orthorhombic Y2IrSi [Amm2] | HISS | volume of the conventional unit cell (Z = 2): 175.8 Å³ | volume per atom: 21.98 Å³
ilmenite-type MgSnO3 [R-3] | r2SCAN+rVV10 | cell volume V (hexagonal axes): 335.7 Å³ | number of formula units Z: 6
orthorhombic Ti3Mg5 [Pmmm] | DFT (PBEsol) | volume of the unit cell: 155.2 Å³ | number of formula units Z: 1
tetragonal TaRhIr2 [P4/mmm] | r2SCAN meta-GGA | cell volume (4 atoms): 59.00 Å³
cubic fluorite SnO2 | DFT-LDA | cell volume V: 131.7 Å³ | number of formula units Z: 4
monoclinic YZnPO [C2/m] | DFT (PBEsol) | unit cell volume: 256.4 Å³ | number of atoms in the cell: 16
monoclinic MnCrVO6 [Pc] | r2SCAN+U | unit-cell volume: 174.8 Å³ | number of atoms in the cell: 18 | volume per atom: 9.710 Å³
B3 BeS | HSEsol | unit-cell volume (Z = 4): 112.7 Å³
tetragonal InNaO [P4/mmm] | SevenNet-l3i5 (machine-learned potential) | unit-cell volume (3 atoms): 49.55 Å³
tetragonal CaHf2Pt2 [I4/mmm] | rVV10 | unit cell volume: 234.5 Å³ | number of formula units Z: 2
tetragonal CGe2Si5 [I-42m] | DFT (PBEsol) | unit cell volume (Z = 2): 280.9 Å³
orthorhombic Zr3As2 [Pnma] | r2SCAN meta-GGA | unit cell volume (Z = 4): 404.2 Å³
tetragonal Mn3CoAl4 [P4/mmm] | MACE-MPA-0 (machine-learned potential) | unit-cell volume: 102.9 Å³ | number of formula units Z: 1
1T-TiTe2 [P-3m1] | rVV10 | unit-cell volume: 83.92 Å³ | number of atoms in the cell: 3
monoclinic Na2Cu(CO3)(PO4) [P2_1/m] | r2SCAN meta-GGA | unit cell volume (Z = 2): 289.2 Å³
orthorhombic Ni3Au3Ag2 [Fmm2] | HISS (remark: doubtful: the cell isn't fully relaxed) | unit-cell volume: 505.4 Å³ | number of formula units Z: 4 | volume per atom: 15.79 Å³
trigonal RbCaUI6 [P-31c] | r2SCAN+U | unit cell volume: 904.1 Å³ | number of atoms in the cell: 18 | volume per atom: 50.23 Å³
rhombohedral GeIn2Te4 [R-3m] | r2SCAN+rVV10 | volume of the unit cell (hexagonal axes, 21 atoms): 633.3 Å³
orthorhombic MnPO4 [C222_1] | r2SCAN+rVV10 | cell volume (24 atoms): 301.7 Å³
tetragonal TiNbN2 [P4/mmm] | DFT (PBE) | volume of the conventional unit cell: 40.95 Å³ | number of formula units Z: 1
tetragonal Sn5C3Ge2 [I-4m2] | WC | unit cell volume (20 atoms): 419.2 Å³
Al4AuCu [I422] | PET-MAD-S 1.6 (machine-learned potential) | unit cell volume: 190.6 Å³ | number of atoms in the cell: 12
ScAl2GaN4 [Cmmm] | DFT (PBEsol) | unit cell volume: 150.1 Å³ | number of formula units Z: 2
rhombohedral InAlN2 [R3m] | HSE06 hybrid DFT | unit-cell volume (hexagonal axes): 308.7 Å³ | number of atoms in the cell: 24
tetragonal Ag2ScBO4 [I-4] | HSE06 hybrid DFT | cell volume V: 194.6 Å³ | number of formula units Z: 2
Mg2TiO4 [C2/m] | DFT (PBEsol) | cell volume (Z = 2): 162.0 Å³
rock salt SiC [Fm-3m] | SevenNet-l3i5 (machine-learned potential) | unit cell volume: 66.50 Å³ | number of formula units Z: 4 | volume per atom: 8.313 Å³
In2Al5P3As4 [R3m] | LC-ωPBE | unit cell volume (hexagonal axes, Z = 3): 943.8 Å³
In3GaPAs3 [Pm] | PET-MAD-S 1.6+D3(BJ) (machine-learned potential) | conventional cell volume: 414.2 Å³ | number of atoms in the cell: 16
cubic MgZrPdAl [F-43m] | MS2 | cell volume V (16 atoms): 283.5 Å³
Nb [Im-3m] | r2SCAN+D3(BJ) | unit-cell volume (2 atoms): 35.34 Å³
FeNi6 [R-3m] | r2SCAN meta-GGA | cell volume V (hexagonal axes, 21 atoms): 225.1 Å³